PBE+D3(BJ) predicts that BrIN₂Ti₂ in No. 25 has a conventional cell volume (6 atoms) of 115.5 Å³.
PET-OMAD-S (machine-learned potential) gives TiTaC2 in I41/amd a conventional cell volume (16 atoms) of 166.8 Å³ and a volume per atom of 10.43 Å³.
PET-OMAD-S (machine-learned potential) gives GeSiTa in No. 153 a conventional cell volume of 135.5 Å³ and a number of atoms in the cell of 9.
r²SCAN predicts that NiPtSi in No. 156 has a conventional cell volume (Z = 2) of 80.69 Å³.
PET-MAD-S 1.6 (machine-learned potential) predicts that CSiSn₂ in No. 156 has a conventional cell volume of 85.03 Å³ and a number of atoms in the cell of 4.
r²SCAN predicts that Ru2SeS3 in P21 has a conventional cell volume of 187.3 Å³ and a number of formula units Z of 2.
LDA gives In10SbP3As6 in P1 a conventional cell volume (20 atoms) of 547.4 Å³.
PBEsol predicts that Al₂As₄In₃Sb in No. 8 has a conventional cell volume (20 atoms) of 541.3 Å³ and a volume per atom of 27.07 Å³.
r²SCAN+rVV10 predicts that Bi₂Na₃PSr₃ in No. 189 has a conventional cell volume of 274.5 Å³ and a number of formula units Z of 1.
GAM gives Mg₃MoN₃ in No. 63 (remark: doubtful: it relaxed to a cell whose proportions differ from the given one's by over 8%) a conventional cell volume of 343.2 Å³ and a number of atoms in the cell of 28.
GFN1-xTB (tight binding) gives CN₃Ti₄ in No. 65 a conventional cell volume (Z = 2) of 149.8 Å³.
MACE-MPA-0 (machine-learned potential) gives AgCuIn₂S₄ in No. 40 a conventional cell volume of 751.1 Å³ and a number of formula units Z of 4.
PET-OMat-S (machine-learned potential) predicts that Ca₂Cu₆P₅ in No. 139 has a conventional cell volume of 395.1 Å³ and a number of formula units Z of 2.
PBE gives Mo₂NbO₁₀Ti in No. 99 a conventional cell volume (Z = 1) of 202.0 Å³ and a volume per atom of 14.43 Å³.
vdW-DF-cx gives Au₂CdSe₄Sn in No. 121 a conventional cell volume of 447.4 Å³ and a number of atoms in the cell of 16.
r²SCAN+rVV10 gives Al₂KLiSb₂ in No. 187 a conventional cell volume of 164.5 Å³ and a number of atoms in the cell of 6.